Computed values

According to PBEsol, Au$_4$GePd$_4$ (I4/mmm, #139) has a unit cell volume (Z = 2) of 283.9 Å³ and a volume per atom of 15.77 Å³.
According to Stillinger-Weber (force field), Hg$_5$Se$_2$Te$_3$ (R3m, #160) has a volume of the unit cell (hexagonal axes) of 941.8 Å³, a number of formula units Z of 3 and a volume per atom of 31.39 Å³.
At the r2SCANh level, Hf8Sn7O32N (Fmmm) shows a unit-cell volume (192 atoms) of 2321 Å³ and a volume per atom of 12.09 Å³.
According to r²SCAN, Sc6Os6Ga16Sn (Fm-3m) has a unit cell volume (116 atoms) of 1946 Å³ and a volume per atom of 16.78 Å³.